ScCrW4 in #8, at p = 1.5 GPa by HSE12 -> density of states within about 0.2 eV of the Fermi energy 0.493 states/eV per atom